compound, symmetry, system, theory, remark, result
BaMgSi, "Pnma, orthorhombic", -, r2SCAN + SOC, "The undoped crystal's own electrons and holes change the coefficient by 10 μV/K or more up to 10¹⁸ per cm³ at 300 K, up to 10¹⁹ at 600 K and up to 10²⁰ at 900 K, and the second set's often at heavier doping and lower temperature too. Those values hang on the gap, and on giving electrons and holes the same relaxation time. r2SCAN usually makes a gap too narrow. HSE06 gives these bands a gap of 0.37 eV", "Sc (undoped, 300 K) 321 μV/K; Sc (undoped, 600 K) 159 μV/K; Sc (undoped, 900 K) 84 μV/K"
barium hafnium sulfide, "Pnma, orthorhombic", -, r²SCAN, -, C11 124 GPa; C12 44.0 GPa; C13 63.8 GPa; C22 145 GPa; C23 58.2 GPa; C33 117 GPa
full-Heusler Ru2TiAl, -, -, r²SCAN, -, shear elastic modulus 98 GPa; E-modulus 257 GPa
NiSn, "P6_3/mmc, hexagonal", "(11-23) surface, non-spin-polarized", r²SCAN, -, work function φ 4.50 eV
RbPCl6, "C2/m, monoclinic", -, GGA-PBEsol, -, enthalpy of formation -1.01 eV atom⁻¹
EuAuIn2, Cmcm, -, r²SCAN, -, unscreened free-electron (Drude) plasma energy 3.60 eV; minimum unscreened plasma energy over polarizations 3.21 eV; lowest volume plasmon energy Ep 11.65 eV; total solar absorptance of an opaque surface 41 %; visible light transmission (VLT) through a 10 nm film 20 %; spectral width of the hyperbolic regime 0.00 eV
Ca2Pd9Ga3, "C2/c, monoclinic", -, r²SCAN, -, bare plasma frequency ωpl 3.60 eV; √⟨v_F²⟩ 4.63 ×10⁵ m/s; product of resistivity and mean free path 19.0 ×10⁻¹⁶ Ω m²; smallest principal plasma frequency 3.18 eV; Drude plasma energy (maximum over directions) 4.01 eV; electrical resistivity times electron mean free path (ρ·λ) for transport along the best axis 16.2 ×10⁻¹⁶ Ω m²
ordered Sn0.1Si0.9, "I-4, tetragonal", -, GLLB-SC, -, computed band gap 1.04 eV